Task: estimate the DD-RSH-CAM result for the hydrogen interstitial (H_i) in V2Zn4O9 (space group P21).
Answer: transition level above valence band (+1/0) 2.89 eV and transition level below conduction band (+1/0) 2.76 eV

Q: What does r²SCAN+rVV10 give for C10H12CdN2O8S2 (space group P21/c)?
A: The electron density of states mass is 11 m_e, the effective density of conduction states at 300 K is 9.2e+20 per cm³, the distance to the next conduction band is 0.00 eV, the hole mass is 5.5 m_e, the hole density of states mass is 6.7 m_e and the effective density of valence states at 300 K is 4.4e+20 per cm³.

Task: estimate the r²SCAN+rVV10 result for MnAuInTe3 (space group Pnma).
Answer: magnetisation 0.30 T and spin polarisation at Fermi level 8 %

Task: estimate the r²SCAN+rVV10 result for BiAgRb2Cl6 (space group I4/m).
Answer: mean Bader basin volume (Rb) 29.7 Å³, mean Bader basin volume (Ag) 18.5 Å³, mean Bader basin volume (Bi) 20.0 Å³ and mean Bader basin volume (Cl) 32.5 Å³

Q: What does r²SCAN give for Mg17PtAl11 (space group Cm)?
A: The plasma frequency is 3.77 eV, the rms Fermi velocity is 5.42 ×10⁵ m/s, the resistivity times mean free path is 20.3 ×10⁻¹⁶ Ω m², the lowest plasma frequency is 3.67 eV, the highest plasma frequency is 3.87 eV and the resistivity times mean free path along best axis is 19.3 ×10⁻¹⁶ Ω m².

Q: What does r²SCAN give for 6H-Ru2ErBa3O9 (remark: 4f levels left out)?
A: The energy above hull is 0.0 meV/atom, the density is 7.10 g/cm³ and the net moment without 4f moments is 0.00 μB per formula unit.

Task: estimate the r²SCAN+rVV10 result for AlGaMgSe4 (space group I-4).
Answer: electron density of states mass 0.25 m_e, effective density of conduction states at 300 K 3.2e+18 per cm³, distance to the next conduction band 0.54 eV, hole mass 1.6 m_e, hole density of states mass 8.3 m_e and effective density of valence states at 300 K 6e+20 per cm³

Task: estimate the r²SCAN result for Ga3Ir2Ca2 (space group C2/m).
Answer: permittivity at 633 nm (ε1) -4.4 and permittivity at 633 nm (ε2) 15